compound & space group & method & remark & result & observed \\
\hline
Al₂Pt₄Y₃ & C2/m & r2SCAN & - & convex hull distance ΔE_hull 62 meV atom⁻¹; E_coh per atom 5.92 eV per atom; Fermi-level density of states 0.51 per eV per atom; bare electronic specific heat coefficient γ 10.80 mJ/(mol K²); density 9.98 g/cc; formation energy with SOC -1.209 eV per atom & - \\
Sn₆NiEr₂ & Cmmm & r2SCAN & 4f levels left out & convex hull distance ΔE_hull 0.0 meV atom⁻¹; Fermi-level density of states 0.31 per eV per atom; bare electronic specific heat coefficient γ 6.57 mJ/(mol K²); density 8.60 g/cc; formation energy with SOC -0.460 eV per atom & - \\
Pt₂Y₂Si₃ & Cmcm & r2SCAN & - & convex hull distance ΔE_hull 77 meV atom⁻¹; E_coh per atom 5.88 eV per atom; Fermi-level density of states 0.35 per eV per atom; bare electronic specific heat coefficient γ 5.74 mJ/(mol K²); density 8.62 g/cc; formation energy with SOC -1.071 eV per atom & - \\
Ga₉Pd₂Y₃ & Immm & r2SCAN & - & convex hull distance ΔE_hull 0.0 meV atom⁻¹; E_coh per atom 4.01 eV per atom; Fermi-level density of states 0.19 per eV per atom; bare electronic specific heat coefficient γ 6.4 mJ/(mol K²); density 7.31 g/cc & - \\
Pd20Sb7 & R-3 & r2SCAN & - & convex hull distance ΔE_hull 0.0 meV atom⁻¹; E_coh per atom 4.14 eV per atom; Fermi-level density of states 0.34 per eV per atom; bare electronic specific heat coefficient γ 21.9 mJ/(mol K²); density 11.05 g/cc; formation energy with SOC -0.430 eV per atom & density = 11.3 g/cm³ (rhombohedral, X-ray diffraction) \\
Pt₃IrSi₄ & Pm & r2SCAN & - & convex hull distance ΔE_hull 0.0 meV atom⁻¹; E_coh per atom 6.09 eV per atom; Fermi-level density of states 0.22 per eV per atom; bare electronic specific heat coefficient γ 4.08 mJ/(mol K²); density 12.48 g/cc; formation energy with SOC -0.715 eV per atom & - \\
Co3Zn & P4/mmm & r2SCAN & - & convex hull distance ΔE_hull 41 meV atom⁻¹; E_coh per atom 3.90 eV per atom; Fermi-level density of states 0.50 per eV per atom; bare electronic specific heat coefficient γ 4.72 mJ/(mol K²); density 8.79 g/cc & - \\
UIn₂RbBr₈ & P2/m & r2SCAN+rVV10 & - & convex hull distance ΔE_hull 144 meV atom⁻¹; E_coh per atom 3.26 eV per atom; Fermi-level density of states 0.35 per eV per atom; bare electronic specific heat coefficient γ 9.8 mJ/(mol K²); density 4.45 g/cc; formation energy with SOC -1.257 eV per atom & - \\
Ni₂La₂GeSi & P4mm & r2SCAN & - & convex hull distance ΔE_hull 63 meV atom⁻¹; E_coh per atom 5.00 eV per atom; Fermi-level density of states 0.71 per eV per atom; bare electronic specific heat coefficient γ 10.08 mJ/(mol K²); density 6.67 g/cc & - \\
AlB2-type Ga₂Ba & - & r2SCAN & - & convex hull distance ΔE_hull 0.0 meV atom⁻¹; E_coh per atom 3.15 eV per atom; Fermi-level density of states 0.61 per eV per atom; bare electronic specific heat coefficient γ 4.29 mJ/(mol K²); density 5.31 g/cc & - \\
Zn₃TiSc₂ & P4/mmm & r2SCAN & - & convex hull distance ΔE_hull 21 meV atom⁻¹; E_coh per atom 3.20 eV per atom; Fermi-level density of states 0.54 per eV per atom; bare electronic specific heat coefficient γ 7.62 mJ/(mol K²); density 5.30 g/cc & - \\
Al₂ZnPt₄La & R-3m & r2SCAN & - & convex hull distance ΔE_hull 33 meV atom⁻¹; E_coh per atom 5.45 eV per atom; Fermi-level density of states 0.35 per eV per atom; bare electronic specific heat coefficient γ 6.72 mJ/(mol K²); density 12.23 g/cc; formation energy with SOC -1.006 eV per atom & - \\
Nb₂Ta₂TiB₆ & Cmmm & r2SCAN & - & convex hull distance ΔE_hull 13 meV atom⁻¹; E_coh per atom 7.34 eV per atom; Fermi-level density of states 0.20 per eV per atom; bare electronic specific heat coefficient γ 5.2 mJ/(mol K²); density 9.43 g/cc; formation energy with SOC -0.924 eV per atom & - \\
La2PdAg3 & Pmm2 & r2SCAN & - & convex hull distance ΔE_hull 39 meV atom⁻¹; E_coh per atom 3.86 eV per atom; Fermi-level density of states 0.78 per eV per atom; bare electronic specific heat coefficient γ 10.98 mJ/(mol K²); density 8.09 g/cc & - \\
PtPd₂RhBa₆ & R3 & r2SCAN & - & convex hull distance ΔE_hull 63 meV atom⁻¹; E_coh per atom 3.61 eV per atom; Fermi-level density of states 0.61 per eV per atom; bare electronic specific heat coefficient γ 14.3 mJ/(mol K²); density 5.71 g/cc; formation energy with SOC -0.437 eV per atom & - \\
TiYGe₄ & Amm2 & r2SCAN & - & convex hull distance ΔE_hull 46 meV atom⁻¹; E_coh per atom 4.57 eV per atom; Fermi-level density of states 0.30 per eV per atom; bare electronic specific heat coefficient γ 4.32 mJ/(mol K²); density 6.33 g/cc & - \\
Mg₂₃La₆As & Fm-3m & r2SCAN & - & convex hull distance ΔE_hull 0.0 meV atom⁻¹; E_coh per atom 2.44 eV per atom; Fermi-level density of states 0.68 per eV per atom; bare electronic specific heat coefficient γ 48.0 mJ/(mol K²); density 3.10 g/cc & - \\
SnGa₂Zr₅ & I4/mcm & r2SCAN & - & convex hull distance ΔE_hull 19 meV atom⁻¹; E_coh per atom 5.27 eV per atom; Fermi-level density of states 0.68 per eV per atom; bare electronic specific heat coefficient γ 12.88 mJ/(mol K²); density 6.97 g/cc; formation energy with SOC -0.594 eV per atom & - \\
BaCa2Au2 & I4/mmm & r2SCAN & - & convex hull distance ΔE_hull 77 meV atom⁻¹; E_coh per atom 3.25 eV per atom; Fermi-level density of states 0.57 per eV per atom; bare electronic specific heat coefficient γ 6.65 mJ/(mol K²); density 6.51 g/cc; formation energy with SOC -0.655 eV per atom & - \\
GaAg₅Pd₂ & Pbam & r2SCAN & - & convex hull distance ΔE_hull 73 meV atom⁻¹; E_coh per atom 3.34 eV per atom; Fermi-level density of states 0.30 per eV per atom; bare electronic specific heat coefficient γ 5.76 mJ/(mol K²); density 10.45 g/cc & - \\
Au₃AgBa₂As₄ & P-4m2 & r2SCAN & - & convex hull distance ΔE_hull 60 meV atom⁻¹; E_coh per atom 3.49 eV per atom; Fermi-level density of states 0.41 per eV per atom; bare electronic specific heat coefficient γ 9.6 mJ/(mol K²); density 9.09 g/cc; formation energy with SOC -0.632 eV per atom & - \\
Sc6Rh5Zn & Immm & r2SCAN & - & convex hull distance ΔE_hull 24 meV atom⁻¹; E_coh per atom 5.34 eV per atom; Fermi-level density of states 0.49 per eV per atom; bare electronic specific heat coefficient γ 13.9 mJ/(mol K²); density 6.98 g/cc & - \\
Ca₂C & P4/mmm & r2SCAN & - & convex hull distance ΔE_hull 87 meV atom⁻¹; E_coh per atom 4.00 eV per atom; Fermi-level density of states 0.85 per eV per atom; bare electronic specific heat coefficient γ 6.00 mJ/(mol K²); density 1.80 g/cc & - \\
Pd3Cu4Ag & I4/mmm & r2SCAN & - & convex hull distance ΔE_hull 13 meV atom⁻¹; E_coh per atom 3.94 eV per atom; Fermi-level density of states 0.23 per eV per atom; bare electronic specific heat coefficient γ 4.40 mJ/(mol K²); density 10.5 g/cc & - \\